DFT results

OSrTeZn (#63) was studied in GGA-PBEsol, where its volume of the conventional unit cell (Z = 4) equals 381.8 Å³ and its volume per atom equals 23.86 Å³. Pt4TaV3 (#139) was studied in r²SCAN, where its volume of the conventional unit cell equals 233.1 Å³ and its number of atoms in the cell equals 16. Within r²SCAN+rVV10, Au3CsLi2S3 (#51) is found to have a volume of the conventional unit cell (Z = 2) of 407.3 Å³ and a volume per atom of 22.63 Å³. Within HSE06+D3, SnClI3 (P63mc) is found to have a volume of the conventional unit cell of 497.0 Å³ and a number of formula units Z of 2. Bi2SeS2 (Pm) was studied in SevenNet-l3i5+D3(BJ) (machine-learned potential), where its volume of the conventional unit cell equals 261.8 Å³ and its number of atoms in the cell equals 10. Si-V was studied in rSCAN, where its volume of the conventional unit cell (1 atom) equals 14.94 Å³. Ca2AlVO6 (P21) was studied in r²SCAN, where its volume of the conventional unit cell (20 atoms) equals 207.2 Å³. Al2BGdOs2 (#123) was studied in r²SCAN, where its volume of the conventional unit cell (6 atoms) equals 96.60 Å³. Bi4F2O5 (#4) was studied in r²SCAN, where its volume of the conventional unit cell equals 788.5 Å³ and its number of formula units Z equals 4. AlBN2 (#189) was studied in rev-vdW-DF2, where its volume of the conventional unit cell (Z = 3) equals 133.5 Å³. Within r²SCAN, InOsSnY6 (#71) is found to have a volume of the conventional unit cell of 1024 Å³ and a number of atoms in the cell of 36. Within optB88-vdW, KH (Fm-3m) is found to have a volume of the conventional unit cell (8 atoms) of 175.6 Å³. Au2STe2 (#12) was studied in DFT-LDA (remark: doubtful: it relaxed to a cell whose proportions differ from the given one's by over 8%), where its volume of the conventional unit cell equals 478.7 Å³ and its number of atoms in the cell equals 20. Al6CeLi3 (#191) was studied in GGA-PBE, where its volume of the conventional unit cell equals 191.4 Å³ and its number of formula units Z equals 1. Within r²SCAN, BFe6Ge2 (#189) is found to have a volume of the conventional unit cell (9 atoms) of 102.4 Å³ and a volume per atom of 11.38 Å³. As7Au8CrO32 (#5) was studied in r²SCAN, where its volume of the conventional unit cell equals 1493 Å³ and its number of atoms in the cell equals 96.